Calculated properties

## monoclinic Mg3Hf2TiN6 [C2/m], holes
HSE06+SOC results
absolute Seebeck coefficient S(T = 900 K) at doping level N = 1e+18 cm⁻³: 718 μV/K
absolute Seebeck coefficient S(T = 900 K) at doping level N = 1e+19 cm⁻³: 520 μV/K
absolute Seebeck coefficient S(T = 900 K) at doping level N = 1e+20 cm⁻³: 329 μV/K
absolute Seebeck coefficient S(T = 900 K) at doping level N = 1e+21 cm⁻³: 162 μV/K

## cubic CdO2, n-type carriers
HSE06+SOC results
absolute Seebeck coefficient S(T = 900 K) at doping level N = 1e+18 cm⁻³: -791 μV/K
absolute Seebeck coefficient S(T = 900 K) at doping level N = 1e+19 cm⁻³: -593 μV/K
absolute Seebeck coefficient S(T = 900 K) at doping level N = 1e+20 cm⁻³: -394 μV/K
absolute Seebeck coefficient S(T = 900 K) at doping level N = 1e+21 cm⁻³: -190 μV/K

## trigonal Ba3P2S8 [P-3m1], holes
HSE06+SOC results
absolute Seebeck coefficient S(T = 900 K) at doping level N = 1e+18 cm⁻³: 681 μV/K
absolute Seebeck coefficient S(T = 900 K) at doping level N = 1e+19 cm⁻³: 483 μV/K
absolute Seebeck coefficient S(T = 900 K) at doping level N = 1e+20 cm⁻³: 291 μV/K
absolute Seebeck coefficient S(T = 900 K) at doping level N = 1e+21 cm⁻³: 146 μV/K

## delafossite AgRhO2, holes
HSE06+SOC results
absolute Seebeck coefficient S(T = 900 K) at doping level N = 1e+18 cm⁻³: 848 μV/K
absolute Seebeck coefficient S(T = 900 K) at doping level N = 1e+19 cm⁻³: 650 μV/K
absolute Seebeck coefficient S(T = 900 K) at doping level N = 1e+20 cm⁻³: 452 μV/K
absolute Seebeck coefficient S(T = 900 K) at doping level N = 1e+21 cm⁻³: 255 μV/K

## monoclinic AuInS [P21/c], holes
r²SCAN+SOC results
remark: The undoped crystal's own electrons and holes change the coefficient by 10 μV/K or more up to 10¹⁸ per cm³ at 900 K, and the second set's often at heavier doping and lower temperature too. Those values hang on the gap, and on giving electrons and holes the same relaxation time. r2SCAN usually makes a gap too narrow. HSE06 gives these bands a gap of 1.37 eV
absolute Seebeck coefficient S(T = 900 K) at doping level N = 1e+18 cm⁻³: 649 μV/K
absolute Seebeck coefficient S(T = 900 K) at doping level N = 1e+19 cm⁻³: 503 μV/K
absolute Seebeck coefficient S(T = 900 K) at doping level N = 1e+20 cm⁻³: 309 μV/K
absolute Seebeck coefficient S(T = 900 K) at doping level N = 1e+21 cm⁻³: 134 μV/K

## beta-BaZn2As2 [I4/mmm], holes
HSE06+SOC results
absolute Seebeck coefficient S(T = 900 K) at doping level N = 1e+18 cm⁻³: -34 μV/K
absolute Seebeck coefficient S(T = 900 K) at doping level N = 1e+19 cm⁻³: 148 μV/K
absolute Seebeck coefficient S(T = 900 K) at doping level N = 1e+20 cm⁻³: 184 μV/K
absolute Seebeck coefficient S(T = 900 K) at doping level N = 1e+21 cm⁻³: 123 μV/K

## thenardite-type Cd2SiO4, holes
r²SCAN+SOC results
absolute Seebeck coefficient S(T = 900 K) at doping level N = 1e+18 cm⁻³: 885 μV/K
absolute Seebeck coefficient S(T = 900 K) at doping level N = 1e+19 cm⁻³: 686 μV/K
absolute Seebeck coefficient S(T = 900 K) at doping level N = 1e+20 cm⁻³: 488 μV/K
absolute Seebeck coefficient S(T = 900 K) at doping level N = 1e+21 cm⁻³: 292 μV/K

## half-Heusler LuNiSb [F-43m], holes
HSE06+SOC results
absolute Seebeck coefficient S(T = 900 K) at doping level N = 1e+18 cm⁻³: 27 μV/K
absolute Seebeck coefficient S(T = 900 K) at doping level N = 1e+19 cm⁻³: 95 μV/K
absolute Seebeck coefficient S(T = 900 K) at doping level N = 1e+20 cm⁻³: 184 μV/K
absolute Seebeck coefficient S(T = 900 K) at doping level N = 1e+21 cm⁻³: 67 μV/K

## monoclinic BaTiGe2O7 [C2], holes
HSE06+SOC results
absolute Seebeck coefficient S(T = 900 K) at doping level N = 1e+18 cm⁻³: 799 μV/K
absolute Seebeck coefficient S(T = 900 K) at doping level N = 1e+19 cm⁻³: 601 μV/K
absolute Seebeck coefficient S(T = 900 K) at doping level N = 1e+20 cm⁻³: 404 μV/K
absolute Seebeck coefficient S(T = 900 K) at doping level N = 1e+21 cm⁻³: 213 μV/K

## orthorhombic Ag2Se [P212121], n-type carriers
r²SCAN+SOC results
remark: The undoped crystal's own electrons and holes change the coefficient by 10 μV/K or more up to 10¹⁹ per cm³ at 300 K, up to 10¹⁹ at 600 K and up to 10²⁰ at 900 K, and the second set's often at heavier doping and lower temperature too. Those values hang on the overlap, and on giving electrons and holes the same relaxation time. r2SCAN can close a real gap. HSE06 gives these bands no gap
absolute Seebeck coefficient S(T = 900 K) at doping level N = 1e+18 cm⁻³: -38 μV/K
absolute Seebeck coefficient S(T = 900 K) at doping level N = 1e+19 cm⁻³: -43 μV/K
absolute Seebeck coefficient S(T = 900 K) at doping level N = 1e+20 cm⁻³: -64 μV/K

## monoclinic YCuMgSe3 [P21/m], holes
r²SCAN+SOC results
remark: The undoped crystal's own electrons and holes change the coefficient by 10 μV/K or more up to 10¹⁸ per cm³ at 900 K, and the second set's often at heavier doping and lower temperature too. Those values hang on the gap, and on giving electrons and holes the same relaxation time. r2SCAN usually makes a gap too narrow
absolute Seebeck coefficient S(T = 900 K) at doping level N = 1e+18 cm⁻³: 463 μV/K
absolute Seebeck coefficient S(T = 900 K) at doping level N = 1e+19 cm⁻³: 473 μV/K
absolute Seebeck coefficient S(T = 900 K) at doping level N = 1e+20 cm⁻³: 278 μV/K
absolute Seebeck coefficient S(T = 900 K) at doping level N = 1e+21 cm⁻³: 90 μV/K

## orthorhombic Ba2ZnSb2 [Ibam], n-type carriers
r²SCAN+SOC results
remark: The undoped crystal's own electrons and holes change the coefficient by 10 μV/K or more up to 10¹⁹ per cm³ at 600 K and up to 10²⁰ at 900 K, and the second set's often at heavier doping and lower temperature too. Those values, of which some even have their sign reversed, hang on the gap, and on giving electrons and holes the same relaxation time. r2SCAN usually makes a gap too narrow. HSE06 gives these bands a gap of 0.58 eV
absolute Seebeck coefficient S(T = 900 K) at doping level N = 1e+18 cm⁻³: 27 μV/K
absolute Seebeck coefficient S(T = 900 K) at doping level N = 1e+19 cm⁻³: -110 μV/K
absolute Seebeck coefficient S(T = 900 K) at doping level N = 1e+20 cm⁻³: -273 μV/K
absolute Seebeck coefficient S(T = 900 K) at doping level N = 1e+21 cm⁻³: -122 μV/K

## monoclinic CaZnAs [C2/m], n-type carriers
HSE06+SOC results
absolute Seebeck coefficient S(T = 900 K) at doping level N = 1e+18 cm⁻³: -324 μV/K
absolute Seebeck coefficient S(T = 900 K) at doping level N = 1e+19 cm⁻³: -440 μV/K
absolute Seebeck coefficient S(T = 900 K) at doping level N = 1e+20 cm⁻³: -269 μV/K
absolute Seebeck coefficient S(T = 900 K) at doping level N = 1e+21 cm⁻³: -149 μV/K

## triclinic C16H8Cl2Cu2N4O2 [P-1], holes
r²SCAN+SOC results
remark: The undoped crystal's own electrons and holes change the coefficient by 10 μV/K or more up to 10¹⁹ per cm³ at 300 K, up to 10²⁰ at 600 K and up to 10²¹ at 900 K, and the second set's often at heavier doping and lower temperature too. Those values hang on the gap, and on giving electrons and holes the same relaxation time. r2SCAN usually makes a gap too narrow. HSE06 gives these bands a gap of 0.80 eV; The holes are so heavy that they may hop rather than move in bands, which the calculation assumes
absolute Seebeck coefficient S(T = 900 K) at doping level N = 1e+18 cm⁻³: 143 μV/K
absolute Seebeck coefficient S(T = 900 K) at doping level N = 1e+19 cm⁻³: 145 μV/K
absolute Seebeck coefficient S(T = 900 K) at doping level N = 1e+20 cm⁻³: 162 μV/K
absolute Seebeck coefficient S(T = 900 K) at doping level N = 1e+21 cm⁻³: 185 μV/K

## Ba2TiSe3S [Immm], electrons
r²SCAN+SOC results
remark: The undoped crystal's own electrons and holes change the coefficient by 10 μV/K or more up to 10¹⁹ per cm³ at 300 K, up to 10²⁰ at 600 K and up to 10²⁰ at 900 K, and the second set's often at heavier doping and lower temperature too. Those values hang on the gap, and on giving electrons and holes the same relaxation time. r2SCAN usually makes a gap too narrow. HSE06 gives these bands a gap of 0.36 eV
absolute Seebeck coefficient S(T = 900 K) at doping level N = 1e+18 cm⁻³: -20 μV/K
absolute Seebeck coefficient S(T = 900 K) at doping level N = 1e+19 cm⁻³: -25 μV/K
absolute Seebeck coefficient S(T = 900 K) at doping level N = 1e+20 cm⁻³: -57 μV/K

## hexagonal BaCuAs [P63/mmc], n-type carriers
r²SCAN+SOC results
remark: The undoped crystal's own electrons and holes change the coefficient by 10 μV/K or more up to 10²⁰ per cm³ at 300 K, up to 10²⁰ at 600 K and up to 10²¹ at 900 K, and the second set's often at heavier doping and lower temperature too. Those values, of which some even have their sign reversed, hang on the overlap, and on giving electrons and holes the same relaxation time. r2SCAN can close a real gap. HSE06 gives these bands a gap of 0.10 eV
absolute Seebeck coefficient S(T = 900 K) at doping level N = 1e+20 cm⁻³: -17 μV/K
absolute Seebeck coefficient S(T = 900 K) at doping level N = 1e+21 cm⁻³: -82 μV/K